Computed values

Task: estimate the PBEsol result for Ti6Ga2C [P4/mmm] (-1% uniaxial strain along [001]).
Answer: lowest q = 0 optical phonon frequency ν_opt (minus sign if imaginary) 141.0 cm^-1

Task: estimate the r2SCAN result for NiAuSe2 [P21/m].
Answer: mean atomic volume 20.5 Å³ per atom

Q: What does r2SCAN give for the (100) facet of ordered W0.5Mo0.5O2 [P-1] (terminated by half a layer of Mo, with O beneath)?
A: The vacuum work function is 3.76 eV.

Q: What does r2SCAN give for Sr2Mg3H10 [C2/m]?
A: The elastic stiffness C11 is 92.9 GPa, the elastic stiffness C12 is 17.8 GPa, the elastic stiffness C13 is 27.8 GPa, the elastic stiffness C22 is 93.5 GPa, the elastic stiffness C23 is 31.1 GPa and the elastic stiffness C33 is 65.1 GPa.